First-principles data

We ran r2SCAN on a (0001)-oriented surface of MoP (#187) (Mo-terminated, with P beneath and, on the other side, P-terminated, with Mo beneath) and found that its average surface energy of the two slab faces is 3.00 J m⁻² and its mean surface stress (fxx + fyy)/2 (tension positive) is 3.1 N/m. We ran r2SCAN+D4 on sursassite Al₃H₃Mn₂O₁₄Si₃ and found that its Mn spin magnetic moment ms is 4.23 Bohr magnetons. When ordered TlI₀.₈Br₀.₂ (#71) is calculated with r2SCAN shifted to the HSE06 gap+SOC, the calculated E_onset − Eg is 0.02 eV, the direct absorption onset at α = 10 μm⁻¹ is 2.94 eV, the α at 589 nm (direct transitions only) is 0.00 per μm and the theoretical maximum power conversion efficiency of a 0.5 μm thick solar cell from direct absorption is 16.8 %. We ran r2SCAN+U on ZrVO4 (C2/m) and found that its ΔE_hull is 56 meV per atom and its theoretical density is 4.34 g cm⁻³. When In0.1875Al0.6875Ga0.125P0.0625Sb0.9375/InSb0.25As0.75, strained to InSb0.25As0.75 (001) is calculated with HSE06+SOC, the ΔEc (InSb0.25As0.75 relative to In0.1875Al0.6875Ga0.125P0.0625Sb0.9375) is -1.38 eV, the ΔEv (In0.1875Al0.6875Ga0.125P0.0625Sb0.9375 relative to InSb0.25As0.75) is 0.0468 eV, the calculated bandgap of In₀.₁₈₇₅Al₀.₆₈₇₅Ga₀.₁₂₅P₀.₀₆₂₅Sb₀.₉₃₇₅ is 1.38 eV and the calculated bandgap of InSb0.25As0.75 is 0.0541 eV. When Ir₄RuY₅ (#123) is calculated with r2SCAN, the net magnetic moment μ is 0.00 μB per atom. When LiBeAsO4 (I-4) is calculated with r2SCAN, the ΔE_hull is 0.0 meV per atom, the cohesive energy per atom is 4.92 eV/atom and the theoretical density is 3.47 g cm⁻³. When Ba₆FS₁₅Ti₅ (#20) is calculated with r2SCAN, the electron density-of-states effective mass is 3.1 m_0, the effective density of states at the conduction band edge at 300 K is 1.4e+20 cm^-3, the energy of the next same-spin conduction band above the lowest conduction band is 0.00 eV, the effective mass of a hole (m*h) is 2.4 m_0, the m*_DOS,h is 2.1 m_0 and the effective density of states at the valence band edge at 300 K is 7.8e+19 cm^-3. When AgIn₂Pt₃ (#123) is calculated with PBEsol (remark: without LO-TO splitting), the highest phonon wavenumber at q = 0 (without LO–TO splitting) is 178 cm⁻¹. When a (111̄)-oriented surface of Ag₄Ge₂MnS₇ (#9) (S-terminated, with Ag beneath, from the bulk band edges) is calculated with r2SCAN, the surface IP is 5.86 eV. When SnO₂–GeO₂–WO₃ glass (52 mol% SnO₂, 28 mol% GeO₂, 20 mol% WO₃) is calculated with r2SCAN+rVV10 (remark: a learned potential made the glass), the clamped-ion relative permittivity is 3.76 and the static dielectric constant ε0 is 12.5. When CaO₂ (#15) is calculated with r2SCAN, the volume per atom is 12.8 Å³/atom.